First-principles data

A sheet of VS2 (P-3m1) (3 layers) was studied in DFT-LDA, where its energy of cleavage equals 0.3 J m⁻².